Computed values

Q: What does r2SCAN meta-GGA give for Sc2Ni3Al5 (space group Cmc21)?
A: The mean Sc Bader volume is 11.1 Å³, the mean Ni Bader volume is 25.6 Å³ and the mean Al Bader volume is 10.4 Å³.